{"formula": "tetragonal Ti₃NiAgAl", "sg": "I4/mmm, no. 139", "xc": "HSE06 hybrid DFT", "remark": "doubtful: it includes the strain energy of another functional's geometry", "mixing enthalpy with respect to P4/mmm Ti₃Ni₂Al and P4/mmm Ti₃Ag₂Al [meV/atom]": 100.4}